First-principles data

[r²SCAN+rVV10] CaBi2Br2 (P-3m1): volumetric mass density = 5.71 g/cc, cohesion energy = 3.38 eV per atom